Simulation summary

Compound, Space group, Case, Functional, Remark, Result, experimental value
Re2N, No. 194, -, r2SCAN, with spin-orbit coupling, energy above competing phases 55 meV/atom, -
BiPb2Ba3O9, No. 2, -, r2SCAN, -, states at Fermi level with spin-orbit coupling 0.07 per eV per atom, -
rock-salt BaSe, Fm-3m, -, r2SCAN and r2SCAN+rVV10, -, highest polar longitudinal frequency 175 cm-1, zone-centre LO phonon 156 cm⁻¹
FeK2F5, No. 62, -, HSE06, -, sizes of the largest moments within atomic spheres (Fe) 4.06 μB; sizes of the largest moments within atomic spheres (F) 0.12 μB, "FeK2F5 (Pna21): ordered moment 3 μB (for Fe, neutron diffraction)"
Cu2SrO3, No. 65, -3% uniaxial strain along [001], HSE06, -, calculated band gap 0.00 eV, -
BaGeF6(10-10) with a ZrN(100) overlayer, -, -, r2SCAN+rVV10, -, shortest distance across 2.02 Å; interface dipole -1.67 eV, -
CsH3P2O6, No. 2, -, r2SCAN, -, bulk over shear modulus 2.18; longitudinal sound speed 3.39 km/s; transverse sound speed 1.81 km/s; mean sound speed 2.02 km/s; Debye temperature 248 K; minimum lattice thermal conductivity 0.66 W/(m K), -
a-(Bi2O3)0.408(PbO)0.296(TeO2)0.296, -, -, r2SCAN+rVV10, a learned potential made the glass, density 7.846 g/cm³; Young's modulus 33.930 GPa; mean coordination of the cations 4.750; mean bond length 2.261 Å; formation energy -1.243 eV/atom, -
MnPo, No. 216, -, r2SCAN+rVV10, -, energy of formation -0.23 eV per atom, -
wurtzite zinc oxide, No. 186, Li_Zn, r2SCAN with HSE06 band edges, further charges may be stable, transition level above valence band (0/-1) 0.37 eV; transition level below conduction band (0/-1) 2.15 eV, "ZnO (P63mc): defect level above the valence band 800 meV, or 0.8 eV (for Li, deep acceptor, Li on Zn site), defect level above the valence band 300 meV, or 0.3 eV (for Li, acceptor, Li on Zn site, approximate)"
Zn5Ni, No. 189, -, r2SCAN, -, shear modulus 47.6 GPa; Young's modulus 126 GPa; Poisson ratio 0.32; density 8.19 g/cm³; hydrostatic bulk modulus 119 GPa; universal anisotropy index 0.43, -
Y2WO6, P212121, "N on O's site, site 4a at 0.18 0.64 0.82", r2SCAN with HSE06 band edges, further charges may be stable, transition level above valence band (+3/+2) 1.24 eV; transition level below conduction band (+3/+2) 3.75 eV; transition level above valence band (+2/+1) 1.73 eV; transition level below conduction band (+2/+1) 3.25 eV; transition level above valence band (+1/0) 1.93 eV; transition level below conduction band (+1/0) 3.06 eV, -